Computed values

r2SCAN+rVV10 predicts that InAlTe2 (I4/mcm, tetragonal) (remark: has imaginary modes; without LO-TO splitting) has a highest phonon wavenumber at q = 0 (without LO–TO splitting) of 343 1/cm.